r2SCAN run on HfZrCo2Si8Sb4 in I422 finished: unit-cell volume = 610.9 Å³, number of formula units Z = 2, volume per atom = 19.09 Å³
r2SCAN run on Na2CdSiO4 in I-42m finished: unit cell volume = 216.0 Å³, number of formula units Z = 2
r2SCAN+rVV10 run on BaSnSb2 in Pnma finished: unit cell volume (16 atoms) = 559.8 Å³
r2SCAN run on Ir2CuZn in P4mm finished: cell volume = 53.73 Å³, number of formula units Z = 1
r2SCAN run on CdZnIn4O8 in R3m finished: unit cell volume (hexagonal axes) = 557.0 Å³, number of formula units Z = 3, volume per atom = 13.26 Å³
r2SCAN run on Ca3Ni2Ga9 in Immm finished: volume of the unit cell (Z = 2) = 494.2 Å³
PET-OMAD-S (machine-learned potential) run on Ti4GaC3 in P63/mmc finished: volume of the unit cell (Z = 2) = 186.4 Å³
optB88-vdW run on IrOI2 in Immm finished: unit-cell volume (8 atoms) = 204.6 Å³, volume per atom = 25.58 Å³
rVV10 run on PbSe (lead selenide) in I4/mmm finished: unit cell volume (4 atoms) = 121.6 Å³
r2SCAN+rVV10 run on VTeSe4 in C2/m finished: cell volume V (12 atoms) = 296.2 Å³, volume per atom = 24.68 Å³
MACE-MPA-0+D3(BJ) (machine-learned potential) run on Ga2Al3Sb2As3 in Cm finished: conventional cell volume = 498.9 Å³, number of formula units Z = 2, volume per atom = 24.95 Å³
PBEsol run on Cu2In4AsPSe4 in C222 finished: volume of the unit cell = 598.1 Å³, number of formula units Z = 2, volume per atom = 24.92 Å³